First-principles data

## pyrite-type PtBi2 (space group Pa-3)
PBEsol+SOC results
phonon cutoff energy: 18 meV

## Ge–Te–Se glass (50 at.% Ge, 21 at.% Te and 29 at.% Se)
r2SCAN+rVV10 results
remark: a learned potential made the glass
material density: 5.109 g/cc
elastic modulus: 29.345 GPa
mean number of nearest neighbours: 3.000
bond length averaged over all bonds: 2.580 Å
ΔE_f: -0.037 eV per atom

## AlSb (space group No. 194), (0001)-plane biaxial strain: -1%
HSEsol results
density of states N(E) averaged over approximately E_F ± 0.2 eV: 0.270 states/eV per atom
Fermi-surface average of v_F: 8.358 10⁵ m/s
average in-plane stress (σ_xx + σ_yy)/2 (tensile > 0): -1.367 GPa

## BaSn(AsO4)2 (space group No. 12)
DFT (r2SCAN) results
elastic tensor component C46: -11.9 GPa